crystal & space group & theory & result \\
\hline
cubic BaSrYBiO6 & F-43m & r²SCAN & minimum bismuth–oxygen bond distance d_min 2.08 Å; minimum yttrium–oxygen bond distance d_min 2.20 Å; minimum barium–oxygen bond distance d_min 3.02 Å; minimum strontium–oxygen bond distance d_min 3.02 Å \\
monoclinic Tb2Fe12P7 & Pm & r²SCAN & minimum iron–phosphorus bond distance d_min 2.19 Å; minimum terbium–phosphorus bond distance d_min 2.82 Å \\